| Formula | Space group | System | Theory | Surface energy σ [J/m^2] |
|---|---|---|---|---|
| Ba3 O5 S1 Sc2 | P4/mmm, tetragonal | (113) surface plane, half a plane of Sc2S termination above 2 O | r²SCAN | 1.1 |
| NaHoGeO4 | Pnma | (101) surface, ending in half a plane of Na over 3 O | r²SCAN | 1.1 |